We ran r²SCAN+rVV10 on InSe(0001) (P6<sub>3</sub>/mmc) deposited on trigonal La<sub>2</sub>O<sub>3</sub>(0001), lattice match 3 and found that its work of separation is 0.297 J/m², its shortest distance across is 3.14 Å and its interface dipole is 0.0360 eV.
When AlB2-type YSi<sub>2</sub>(10-10) deposited on tetragonal CdSnP<sub>2</sub>(100) is calculated with r²SCAN+rVV10 (remark: this method failed a lab check: work of separation), the work of separation is 1.41 J/m².
When fcc Au(111) deposited on cubic GaSb(111)A is calculated with r²SCAN+rVV10 (remark: this method failed a lab check: work of separation), the work of separation is 1.19 J/m².
When grossite CaAl<sub>4</sub>O<sub>7</sub>(110) deposited on cubic Ge(111) is calculated with r²SCAN+rVV10, the work of separation is 1.39 J/m², the shortest distance across is 1.90 Å and the interface dipole is -1.62 eV.
We ran r²SCAN+rVV10 on cubic K<sub>2</sub>O(111) deposited on tetragonal SnO(001) and found that its work of separation is 0.246 J/m², its shortest distance across is 3.86 Å and its interface dipole is -1.87 eV.
We ran r²SCAN+rVV10 on B2 TiTc(111) deposited on monoclinic As<sub>2</sub>Te<sub>3</sub>(001) (remark: this method failed a lab check: work of separation) and found that its work of separation is 3.55 J/m².
We ran r²SCAN+rVV10 on R-3m SnSb2Te4(0001) on R-3m KErTe2(0001) and found that its work of separation is 0.34 J/m², its shortest distance across is 3.66 Å and its interface dipole is 2.59 eV.
We ran r²SCAN+rVV10 on F-43m ZnS(110) on Pm-3m SrTiO3(110) and found that its work of separation is 1.10 J/m², its shortest distance across is 2.01 Å and its interface dipole is 1.58 eV.
When cubic ZrO<sub>2</sub>(111) deposited on trigonal SnS<sub>2</sub>(0001) is calculated with r²SCAN+rVV10, the work of separation is 0.500 J/m², the shortest distance across is 3.12 Å and the interface dipole is 0.589 eV.
When fcc Al(111) deposited on α-AlAsO<sub>4</sub>(0001) is calculated with r²SCAN+rVV10 (remark: this method failed a lab check: work of separation), the work of separation is 0.896 J/m².
We ran r²SCAN+rVV10 on P43212 ZnP2(001) on Cmcm CsCuO(100) and found that its work of separation is 0.698 J/m², its shortest distance across is 1.92 Å and its interface dipole is 1.52 eV.
We ran r²SCAN+rVV10 on tetragonal CuAl<sub>2</sub>(211) deposited on cubic GaP(110), lattice match 2 (remark: this method failed a lab check: work of separation) and found that its work of separation is 1.37 J/m².
When cubic V<sub>3</sub>Sn(100) deposited on rhombohedral SrZrN<sub>2</sub>(10-14) is calculated with r²SCAN+rVV10 (remark: this method failed a lab check: work of separation), the work of separation is 1.94 J/m².
We ran r²SCAN+rVV10 on cubic LuMg(111) deposited on fcc Cu(111) and found that its work of separation is 2.72 J/m², its shortest distance across is 2.45 Å and its contact potential is -1.94 eV.
We ran r²SCAN+rVV10 on Fm-3m Ag(111) on R-3 NaBiO3(0001) (remark: this method failed a lab check: work of separation) and found that its work of separation is 1.16 J/m².
When cubic SrS(100) deposited on rhombohedral RbSmS<sub>2</sub>(0001) is calculated with r²SCAN+rVV10, the work of separation is 0.166 J/m², the shortest distance across is 3.47 Å and the interface dipole is 0.163 eV.